Computed values

* Zr2MoPd [P4/mmm], in the unit cell of Ta2MoPd: DFT-PBEsol lowest q = 0 optical phonon frequency ν_opt (minus sign if imaginary) 118.4 1/cm, phonon-limited in-plane resistivity ρab at 300 K 23.23 uOhm cm, phonon contribution to the c-axis resistivity at 300 K 21.28 uOhm cm, λep 0.445, electron mean free path at 300 K 6.982 nm